Calculated properties

Formula; Method; Remark; Cahill-Pohl minimum thermal conductivity at room temperature [W m⁻¹ K⁻¹]; Cahill minimum lattice thermal conductivity κ_min at high temperature [W m⁻¹ K⁻¹]; Longitudinal sound velocity [km s⁻¹]; Transverse sound velocity v_t [km s⁻¹]
amorphous As40S50Se10; r²SCAN+rVV10; "a learned potential made the glass; its conductivities tend to be high"; 0.31; 0.32; 2.49; 1.33
amorphous Si₀.₄₈Se₀.₅₂; r²SCAN+rVV10; "a learned potential made the glass; its conductivities tend to be high"; 0.41; 0.43; 3.30; 1.89